First-principles data

Y7ScO12 (space group #148) / DFT-HSE06 / volume of the conventional unit cell (hexagonal axes) 865.8 Å³ / number of atoms in the cell 60
BaRhPdSb2 (space group P4/nmm) / DFT-r2SCAN / unit cell volume 237.8 Å³ / number of formula units Z 2 / volume per atom 23.78 Å³
Ni3(BO3)2 (space group #58) / HSEsol / volume of the conventional unit cell (Z = 2) 193.8 Å³ / volume per atom 8.810 Å³
ZrPt2S3Se3 (space group P3m1) / r2SCAN+D3(BJ) / conventional cell volume (9 atoms) 188.9 Å³
ZnGeO3 (space group #167) / DFT-HSE06 / cell volume (hexagonal axes, Z = 6) 283.3 Å³
YNiBC (space group #129) / DFT-r2SCAN / volume of the conventional unit cell 96.32 Å³ / number of atoms in the cell 8
Sc3PS2 (space group Immm) / DFT-PBEsol / unit cell volume 209.7 Å³ / number of atoms in the cell 12 / volume per atom 17.48 Å³
Mo3Cr2 (space group #123) / mBEEF / unit cell volume 137.1 Å³ / number of formula units Z 2
VP (space group #194) / r2SCAN+rVV10 / cell volume V (Z = 4) 114.4 Å³
PbO (space group P4/nmm) / DFT-r2SCAN / cell volume V 84.80 Å³ / number of formula units Z 2 / volume per atom 21.20 Å³
La2ZnCu (space group #38) / DFT-HSE06 / unit cell volume 212.5 Å³ / number of formula units Z 2
CaMg2NBi (space group #123) / DFT-r2SCAN / unit cell volume (Z = 1) 95.65 Å³
cubic K2SiF6 (space group Fm-3m) / SevenNet-0 (machine-learned potential) / unit cell volume 565.3 Å³ / number of formula units Z 4
CdZn2SeTe2 (space group #156) / PET-MAD-S 1.6 (machine-learned potential) / unit cell volume (Z = 1) 171.5 Å³
CsCl-type PdMg / DFT-PBEsol / volume of the conventional unit cell 31.10 Å³ / number of formula units Z 1
RbKSbOF5 (space group #8) / r2SCAN+rVV10 / cell volume V (Z = 2) 282.6 Å³